Calculated properties

Compound	Space group	Method	Remark	Result
Y2Au2Ga	Cmmm	r2SCAN meta-GGA	without LO-TO splitting	highest optical phonon frequency at Γ 173 1/cm
TaIrZn2	Pmmn	r2SCAN meta-GGA	-	Ta-5d N(EF) per eV per Ta atom 0.56; Ir-5d N(EF) per eV per Ir atom 0.26; Zn-3d N(EF) per eV per Zn atom 0.010
PrMnSi2	Cmcm	r2SCAN meta-GGA	-	Pr-5d N(EF) per eV per Pr atom 0.31; Mn-3d N(EF) per eV per Mn atom 0.50; Si-3p N(EF) per eV per Si atom 0.12
SrIrPdGa2	I-4m2	r2SCAN meta-GGA	-	reflectivity for light of wavelength 450 nm 48 %; reflectivity for light of wavelength 550 nm 61 %; reflectivity for light of wavelength 633 nm 59 %; reflectivity for light of wavelength 650 nm 58 %